Formula & Space group & System & Method & Remark & Result \\
\hline
Ba2OSe & Pmn21 & Co on Ba's site, site 2a at 0 0.07 0 & r2SCAN+rVV10 with HSE06 band edges & further charges may be stable & emission width at 300 K (hole capture at charge -1) 0.44 eV \\
Ti-Fe-Rh-Al compound TiFeRhAl & F$\bar{4}$3m & - & hybrid DFT (HSE06) & - & electronic permittivity 22.6; refractive index 4.75; birefringence 0.000; reflectance below the gap 0.426; electronic polarisability 10.9 Å³ per formula unit \\
defect chalcopyrite Ga$_{2}$HgSe$_{4}$ & I$\bar{4}$ & - & hybrid DFT (HSE06) & - & electronic permittivity 7.14; refractive index 2.67; birefringence 0.048; reflectance below the gap 0.207; electronic polarisability 28.6 Å³ per formula unit \\
TiSn$_{9}$O$_{20}$ (titanium tin oxide) & C2/m & O interstitial (O$_\text{i}$), in the growth environment that most promotes this defect & r2SCAN with HSE06 band edges & - & formation energy with Fermi level in mid gap 3.32 eV \\
Nb3Mn3BeSi2 & P-62m & - & DFT (r2SCAN) & - & net moment 0.90 μB per atom \\
GeSi$_{4}$C$_{2}$ & R3m & +1.5% isotropic strain within the (0001) plane & rev-vdW-DF2 & - & density of states within about 0.4 eV of the Fermi level 0.153 states/eV per atom \\
Ra2CdNpO6 & Fm-3m & - & DFT (r2SCAN) & - & energy above hull 0.0 meV/atom; cohesive energy 5.38 eV/atom; density 9.07 g/cm³; formation energy with spin-orbit coupling -2.861 eV/atom \\
AgCu$_{2}$NbSe$_{4}$ (silver copper niobium selenide) & P$\bar{4}$2m & Nb-on-Cu antisite defect (Nb$_\text{Cu}$) & r2SCAN+rVV10 with HSE06 band edges & - & transition level above valence band (+2/+1) 0.02 eV; transition level below conduction band (+2/+1) 2.00 eV; transition level above valence band (+1/0) 0.90 eV; transition level below conduction band (+1/0) 1.12 eV; transition level above valence band (0/-1) 1.74 eV; transition level below conduction band (0/-1) 0.28 eV \\